Task: estimate the r2SCAN+SOC result for ZnSnAsP (R3m, no. 160) (remark: The undoped crystal's own electrons and holes change the coefficient by 10 μV/K or more up to 10¹⁹ per cm³ at 600 K and up to 10¹⁹ at 900 K, and the second set's often at heavier doping and lower temperature too. Those values, of which some even have their sign reversed, hang on the gap, and on giving electrons and holes the same relaxation time. r2SCAN usually makes a gap too narrow. HSE06 gives these bands a gap of 0.57 eV).
Answer: S_undoped(300 K) with DOS scattering -385 uV/K, S_undoped(600 K) with DOS scattering -193 uV/K and S_undoped(900 K) with DOS scattering -138 uV/K

Q: What does r2SCAN+rVV10 give for Ba3SrS4 (Cmmm) (at 300 K)?
A: The median heat-carrier MFP is 98 nm, the median group velocity of heat-carrying phonons is 2.1 km/s and the median relaxation time τ of the heat carriers is 34 ps.

Task: estimate the DFT-r2SCAN result for Nb8Ge (Fmmm, no. 69).
Answer: high-energy cut-off of the phonon spectrum 29 meV

Q: What does r2SCAN+rVV10 give for C4H7O3N (Pc, no. 7)?
A: The me* along b is 1.6 m0, the electron effective mass at 11° from [101] is 4.3 m0 and the electron effective mass at 17° from [10−1] is 6.9 m0.

Task: estimate the r2SCAN+SOC result for free holes in Na2MgB4N4H20 (I41/a, no. 88) (remark: The holes are so heavy that they may hop rather than move in bands, which the calculation assumes).
Answer: Seebeck coefficient (1e+18 cm⁻³ doping, 600 K) 815 uV/K, Seebeck coefficient (1e+19 cm⁻³ doping, 600 K) 616 uV/K, Seebeck coefficient (1e+20 cm⁻³ doping, 600 K) 418 uV/K and Seebeck coefficient (1e+21 cm⁻³ doping, 600 K) 218 uV/K

Task: estimate the DFT-r2SCAN result for La3Pt4Ge2Si2 (Immm, no. 71) (remark: metallic, and in good metals electrons carry most of the heat).
Answer: bulk-to-shear modulus ratio 3.05, longitudinal wave velocity 4.11 km/s, transverse acoustic velocity 1.96 km/s, Debye sound velocity vD 2.21 km/s, Debye temperature 239 K and glass limit of κ_lat 0.59 W/(m K)

Q: What does PBEsol+DMFT give for Fe4Co2SiGe (P-4m2, no. 115) (+4.5% shear strain between [001] and [100])?
A: The largest persistent d-electron local moment in the paramagnet is 2.480 Bohr magnetons and the largest equal-time local magnetic moment of any d shell is 2.700 Bohr magnetons.

Q: What does r2SCAN+rVV10 give for thallium indium diselenide (211) grown on zinc indium telluride (100)?
A: The interface separation energy is 0.227 J/m2, the shortest film–substrate distance is 2.97 Å and the interface dipole barrier is 0.426 eV.

Q: What does DFT-HSE06 give for a (111)-oriented film of La6In2N (about 12 Å thick (on the ordered crystal's own axes), with Ga for the outermost In)?
A: The calculated band gap is 0.00 eV.

Q: What does r2SCAN+U give for CaMn6SiO12 (I41/acd, no. 142)?
A: The enthalpy of formation is -2.38 eV/atom.

Task: estimate the DFT-r2SCAN result for Y2CuGa (P4/mmm, no. 123).
Answer: λ_dip (reflectance) 420 nm and reflectivity at the bottom of the spectral dip 45 %

Q: What does DFT-r2SCAN give for Cl_i migration in BeO (P63mc, no. 186) (wurtzite, charge state +1)?
A: The migration energy barrier Em parallel to the (0 0 1) plane is 1.94 eV and the upper bound on the 3D migration barrier is 1.99 eV.

Q: What does DFT-r2SCAN give for Ba2Pt4Zn3Ge (P-4m2)?
A: The bulk resistivity times mean free path along the axis where the product is largest is 58.0 ×10⁻¹⁶ Ω m².

Task: estimate the r2SCAN+rVV10 result for Rb4OBrCl (Cmcm).
Answer: hole effective mass along [100] 0.91 m0 and effective mass of holes in the c direction 0.94 m0

Q: What does r2SCAN+rVV10 shifted to the HSE06 gap give for NaTlCl2 (R-3m, no. 166)?
A: The direct absorption edge (α = 1 μm⁻¹) is 4.62 eV, the calculated E_onset − Eg is 0.80 eV, the direct absorption edge (α = 10 μm⁻¹) is 4.69 eV, the direct absorption coefficient at 589 nm is 0.00 per μm and the theoretical maximum power conversion efficiency of a 0.5 μm thick solar cell from direct absorption is 0.0 %.

Q: What does DFT-r2SCAN give for a dilute Ru impurity in Er2Ni2Al (Immm, no. 71) (remark: it replaces Ni; with a chemical potential of -0.87 eV for the replaced atom)?
A: The solution energy referenced to the solute's elemental chemical potential is -0.91 eV.

Q: What does DFT-r2SCAN give for TaCrGe (Pnma, no. 62)?
A: The DOS(EF) is 0.20 per eV per atom.

Q: What does r2SCAN shifted to the HSE06 gap give for KInGe2O6 (C2/c)?
A: The refractive index at 589 nm at 13° to the c axis is 1.77, the refractive index n along [010] at λ = 589 nm is 1.79 and the n(589 nm) at 28° from the a axis is 1.80.

Task: estimate the r2SCAN+U result for Ba4Mn3AmO12 (R-3m, no. 166).
Answer: spacing between the uppermost valence band and the next one of like spin 0.00 eV

Q: What does DFT-PBEsol give for a (101) slab of IrZn4 (I4/m, no. 87)?
A: The work function φ is 4.19 eV.

Task: estimate the DFT-r2SCAN result for Ti2TaAl (Cmcm, no. 63).
Answer: Drude plasma energy ħΩ_p 2.75 eV, Fermi-surface rms average of vF 2.80 ×10⁵ m/s, ρλ 19.3 ×10⁻¹⁶ Ω m², ωp,min 2.45 eV, maximum Drude plasma frequency 3.02 eV and resistivity–mean free path product along the best axis 15.6 ×10⁻¹⁶ Ω m²

Task: estimate the DFT-HSE06 result for O at the N position (ON) in C9H10N4S2 (P-1, no. 2) (site 2i at 0.39 0.29 0.87).
Answer: donor level (+/0) above Ev 2.14 eV, donor level (+/0) below Ec 2.07 eV, acceptor level (0/−) above Ev 2.26 eV and acceptor level (0/−) below Ec 1.95 eV

Task: estimate the DFT-r2SCAN result for HeW44Mo20 (Cm, no. 8) (no spin).
Answer: enthalpy of formation 0.09 eV/atom

Q: What does SevenNet-0 (machine-learned potential) give for GdAgO2 (R-3m, no. 166)?
A: The frequency of the lowest Γ-point optical mode (negative values denote imaginary frequencies) is 75.79 cm⁻¹.